Simulation summary

| Formula | Space group | System | Theory | Remark | Result |
|---|---|---|---|---|---|
| 1T-PtS2 | P-3m1 | +1.12% shear strain between [1-100] and [0001] | r2SCAN+D3(BJ) | - | lowest zone-centre optic mode frequency (negative when imaginary) 306.2 cm⁻¹ |
| intermetallic PtPdSn$_4$ | P4/mmm | - | PET-OMat-S (machine-learned potential) | - | lowest zone-centre optic mode frequency (negative when imaginary) 37.14 cm⁻¹ |
| Cs5AuCl4 | I4/mmm | - | r2SCAN meta-GGA | - | lowest zone-centre optic mode frequency (negative when imaginary) 13.80 cm⁻¹; mean electronic dielectric constant ε$_∞$ 2.597; directionally averaged long-wavelength refractive index 1.612; birefringence Δn (n$_e$ − n$_o$) -0.034 |
| Ti$_2$Pt$_2$NiCuAl$_2$ | P$\bar{4}$m2 | - | SevenNet-l3i5 (machine-learned potential) | doubtful: it relaxed to a cell whose proportions differ from the given one's by over 8% | lowest zone-centre optic mode frequency (negative when imaginary) -88.92 cm⁻¹ |
| intermetallic ZrIr$_2$In | P4/mmm | - | HSE06 hybrid DFT | - | lowest zone-centre optic mode frequency (negative when imaginary) 117.4 cm⁻¹ |
| VFe$_4$AlSi$_2$ (vanadium iron aluminum silicide) | R$\bar{3}$m | (10$\bar{1}$0) biaxial strain, ε = -2.25% | r2SCAN meta-GGA | - | lowest zone-centre optic mode frequency (negative when imaginary) 214.3 cm⁻¹ |
| intermetallic IrPdCuAl | F$\bar{4}$3m | uniaxial strain ε = +0.5% along [110] | r2SCAN meta-GGA | - | lowest zone-centre optic mode frequency (negative when imaginary) 155.0 cm⁻¹ |
| SiTe$_2$ (silicon ditelluride) | Ibam | (001) biaxial strain, ε = -0.75% | vdW-DF3-opt1 | - | lowest zone-centre optic mode frequency (negative when imaginary) 50.56 cm⁻¹ |